Calculated properties

compound; space group; theory; remark; result
Ca3N2; Pbcn; r²SCAN; -; "cell volume V 346.8 Å³; number of atoms in the cell 20; volume per atom 17.34 Å³"
rock-salt ZnS; -; PBE+D3; -; "cell volume V 129.1 Å³; number of formula units Z 4"
Mg3ZnSi4O12; C2; MACE-MPA-0 (machine-learned potential); -; "cell volume V 456.2 Å³; number of formula units Z 2"
TiCoNiCu; P4mm; PBEsol; -; "cell volume V 46.73 Å³; number of atoms in the cell 4"
Ag2Ni3Mn3FePd(PO4)6; C2; r2SCAN+U; -; cell volume V (Z = 2) 912.0 Å³
SnSiGe2; P-4m2; r²SCAN; -; "cell volume V 98.96 Å³; number of atoms in the cell 4"
Mg2SiGeN4; Pc; PBE; -; "cell volume V 184.1 Å³; number of formula units Z 2"
PbFePuO5; C2/c; r2SCAN+U; -; cell volume V (Z = 4) 497.9 Å³
NbTa3Ru2; Amm2; SevenNet-l3i5 (machine-learned potential); -; "cell volume V 202.9 Å³; number of formula units Z 2; volume per atom 16.91 Å³"
LaPtSb; P6_3mc; r²SCAN; -; cell volume V (6 atoms) 153.4 Å³
AgGa2AsP4; I-42m; HSE06+D3; -; "cell volume V 319.4 Å³; number of formula units Z 2"
Bi2O2Te; I4/mmm; LDA; -; "cell volume V 194.5 Å³; number of formula units Z 2"
LiH2I; P2_1/m; rev-vdW-DF2; doubtful; "cell volume V 161.8 Å³; number of atoms in the cell 8; volume per atom 20.22 Å³"
AgWSbO6; Ima2; r²SCAN; -; cell volume V (Z = 4) 544.7 Å³
Hf3MoN4; P-6m2; PBE; -; cell volume V (8 atoms) 90.12 Å³
BeP2O6; I2_12_12_1; PBE; -; cell volume V (36 atoms) 615.6 Å³
In2Ga2P3As; Cmm2; PET-OMAD-S (machine-learned potential); -; cell volume V (16 atoms) 373.1 Å³
Ti3Si; Cmcm; HSE06; -; cell volume V (16 atoms) 244.8 Å³
Au4SnGe3As4; P1; r²SCAN; -; "cell volume V 271.4 Å³; number of formula units Z 1"
CaNdAlO4; I4mm; r²SCAN; -; "cell volume V 164.1 Å³; number of formula units Z 2; volume per atom 11.72 Å³"
MgBe3S4; P3m1; HSE06; -; "cell volume V 124.7 Å³; number of formula units Z 1"
Hf2N; P-3m1; r2SCAN+rVV10; -; "cell volume V 46.11 Å³; number of formula units Z 1"
Be2Zn3SSe4; R3m; HSE06; -; cell volume V (hexagonal axes, Z = 3) 601.6 Å³
MgCN2; R-3m; AM05; -; "cell volume V (hexagonal axes) 131.2 Å³; number of formula units Z 3"
V4Ni5Sb5; I-4; r2SCAN+rVV10; -; "cell volume V 489.2 Å³; number of formula units Z 2"
InGa2N3; I-4m2; PBE; -; "cell volume V 159.9 Å³; number of atoms in the cell 12; volume per atom 13.33 Å³"
BaIr3Ge2; P6/mmm; r²SCAN; -; "cell volume V (Z = 1) 110.3 Å³; volume per atom 18.39 Å³"
Sn2Hg2SeTe3; P3m1; r2SCAN+rVV10; -; "cell volume V 300.1 Å³; number of atoms in the cell 8"
BaZnW2Te6; Cmcm; r²SCAN; -; cell volume V (Z = 4) 1307 Å³
Sc4ZrTi3Co8; Pm-3m; r²SCAN; doubtful; "cell volume V 236.5 Å³; number of atoms in the cell 16"
Y2CN2O2; P-3m1; r²SCAN; -; "cell volume V (7 atoms) 97.39 Å³; volume per atom 13.91 Å³"
β-ZrSi; Cmcm; MACE-MPA-0 (machine-learned potential); -; cell volume V (Z = 4) 140.6 Å³